Calculated properties

1. hexagonal Zr3Ir2CuAl3 (space group P-62m): r2SCAN meta-GGA calculated band gap 0.0 eV
2. rhombohedral Y2Ag5Zn12 (space group R-3m): r2SCAN meta-GGA plasma frequency 4.51 eV, rms Fermi velocity 6.25 ×10⁵ m/s, resistivity times mean free path 16.3 ×10⁻¹⁶ Ω m², lowest plasma frequency 4.32 eV, highest plasma frequency 4.88 eV, resistivity times mean free path along best axis 14.2 ×10⁻¹⁶ Ω m²
3. Hf3S (space group R-3c): DFT (PBEsol) density of states within about 0.2 eV of the Fermi level 0.629 states/eV per atom
4. α-quartz silicon(IV) oxide (space group P3_221), Ga-Sn pair (GaSi–SnSi): HSE06 hybrid DFT transition level above valence band (0/-1) 1.59 eV, transition level below conduction band (0/-1) 6.20 eV
5. Tl2HfBr2Cl4 (space group C2/m): r2SCAN+rVV10 field gradient Vzz (Br) 9.11 ×10²¹ V/m², field gradient's asymmetry (Br) 0.02, quadrupole coupling size (Br) 68.0 MHz, highest NQR line (Br) 34.0 MHz, field gradient Vzz (Cl) 3.78 ×10²¹ V/m², field gradient's asymmetry (Cl) 0.20
6. orthorhombic ErMn2O5 (space group Pbam), (010) face, top layer Er, then 2 O, from the bulk band edges: r2SCAN+U (remark: 4f levels left out) surface electron affinity 2.9 eV
7. largely disordered HfIr deposited on amorphous HfO2, with 2 interfacial O atoms per nm²: r2SCAN with HSE06 band edges (remark: a learned potential made the glass; doubtful) hole barrier 4.112 eV
8. SrPdZn2Al (space group Imm2): r2SCAN meta-GGA bulk modulus 67 GPa
9. amorphous Sc28Al25Hf25Sr22 oxynitride with 25% N: r2SCAN+rVV10 (remark: a learned potential made the glass) density 5.410 g/cm³, Young's modulus 116.709 GPa, mean coordination of the cations 5.438, mean bond length 2.187 Å, formation energy -2.987 eV/atom
10. orthorhombic Sc2WN4 (space group Fddd): vdW-DF2 calculated band gap 0.8 eV
11. Sc6Ni16Ge7 (space group Fm-3m): r2SCAN meta-GGA (remark: the magnetic order is undecided) magnetic moment 0.0 μB per atom
12. tetragonal BaNiRuGe2 (space group I-4m2), Fe substituting for Ru (FeRu), site fraction 1/5: optB88-vdW (remark: doubtful: it includes the strain energy of another functional's geometry) substitution energy 0.6 eV
13. monoclinic HgCdTe2 (space group Cm), at a temperature of 300 K: r2SCAN+rVV10 median free path (heat carriers) 14 nm, median speed (heat carriers) 1.4 km/s, median lifetime (heat carriers) 9.5 ps
14. film of SiC (100) [F-43m] on Ba2OTe (001) [P4/nmm]: r2SCAN+rVV10 with HSE06 band edges valence offset (film less substrate) 0.398 eV, conduction offset (film less substrate) 0.206 eV
15. monoclinic CaLaMnCrO6 (space group Pc): r2SCAN+U elastic constant (C44) 108 GPa, elastic constant (C55) 106 GPa, elastic constant (C66) 108 GPa, elastic constant (C15) -0.9 GPa, elastic constant (C25) 1.7 GPa, elastic constant (C35) -2.5 GPa
16. rhombohedral SrCa2Cu2Si2 (space group R-3m): r2SCAN meta-GGA elastic constant (C11) 111 GPa, elastic constant (C12) 22.0 GPa, elastic constant (C13) 29.9 GPa, elastic constant (C33) 23.4 GPa, elastic constant (C44) 31.5 GPa, elastic constant (C14) 5.3 GPa
17. CaMg2H6 (space group P4/mmm): vdW-DF-C09 electron effective mass 0.55 electron masses
18. CuAl0.1Sc0.9O2 (space group R-3m), random alloy: r2SCAN meta-GGA mean nearest neighbour distances (Al–O) 1.95 Å, mean nearest neighbour distances (Sc–O) 2.11 Å
19. Sr2CaWO6 (space group P21/c): r2SCAN meta-GGA vibrational free energy (50 K) 58 meV/atom, vibrational free energy (100 K) 56 meV/atom, vibrational free energy (200 K) 45 meV/atom, vibrational free energy (298 K) 25 meV/atom, vibrational free energy (600 K) -73 meV/atom, vibrational free energy (1000 K) -259 meV/atom
20. Cs2Sn2Ge2O7 (space group P-3m1): r2SCAN meta-GGA energy above hull 0.0 meV/atom, cohesive energy 4.54 eV/atom, density 4.97 g/cm³, formation energy with spin-orbit coupling -1.807 eV/atom
21. hexagonal zinc monoxide (space group P6_3mc), F substituting for O (FO), Wyckoff position 2a (0, 0, 0.13): HSE06 hybrid DFT transition level above valence band (+1/0) 2.41 eV, transition level below conduction band (+1/0) 0.03 eV
22. Sr4SiP4 (space group P-43n): r2SCAN+rVV10 shear modulus 34.2 GPa, Young's modulus 84.9 GPa, Poisson ratio 0.24, density 3.50 g/cm³, hydrostatic bulk modulus 54.6 GPa, universal anisotropy index 0.11
23. NaAgC2N2 (space group R-3m), Hg substituting for Ag, 1 in 4: MN15-L (remark: doubtful) net spin moment of the cell 1 μB
24. Rh2O3(II)-type diiron trioxide: r2SCAN+U lowest optical vibration at Γ 130 cm⁻¹
25. monoclinic CaN (space group C2/m): r2SCAN and HSE06 electronic permittivity 6.02, ionic permittivity 6.46, refractive index 2.45, birefringence 0.370, reflectance below the gap 0.177, electronic polarisability 5.24 Å³ per formula unit
26. 1T-PtSe2 (space group P-3m1), Li substituting for Pt, 1 in 9: r2SCAN+rVV10 substitution energy 0.3 eV
27. tetragonal Ni2InSn3 (space group P4_2/mcm): BEEF-vdW density of states within about 0.4 eV of the Fermi level 0.372 states/eV per atom
28. In2AlF6 (space group C2/m): SG4 density of states within about 0.2 eV of the Fermi level 0.057 states/eV per atom
29. tetragonal Mn2CuAl3 (space group P4/mmm): r2SCAN meta-GGA absorption of a small sphere in water (400 to 700 nm) 14 μm²/μm³, absorption of a small sphere in water (700 to 1350 nm) 4.7 μm²/μm³
30. Sc3Cu2Ga (space group P4/mmm): r2SCAN meta-GGA formation energy -0.4 eV per atom
31. orthorhombic Hf5CoAs3 (space group Pnma): r2SCAN meta-GGA bulk modulus 148 GPa
32. monoclinic Fe6O7F5 (space group C2): r2SCAN+U shifted to the HSE06 gap calculated onset above band gap 0.23 eV, onset of direct absorption at 10 per μm 2.21 eV, direct absorption at 589 nm 4.0 per μm, efficiency of an ideal solar cell 0.5 μm thick by direct absorption 17.3 %